First-principles data

Q: What does DFT-r2SCAN give for PtCo$_{3}$Fe (P2$_{1}$/m, No. 11)?
A: The states at Fermi level with spin-orbit coupling is 0.69 per eV per atom and the cohesive energy with spin-orbit coupling is 4.80 eV/atom.

Q: What does SevenNet-l3i5 (machine-learned potential) give for YTiCu2Pd4 (Pmm2) (remark: doubtful: it relaxed to a cell whose proportions differ from the given one's by over 8%)?
A: The bulk modulus is 124 GPa.